Simulation summary

compound, symmetry, theory, volume of the unit cell [Å³], number of atoms in the cell, volume per atom [Å³]
MgZnGeSiN4, P1, PET-MAD-S 1.6+D3(BJ) (machine-learned potential), 173.9, 16, 10.87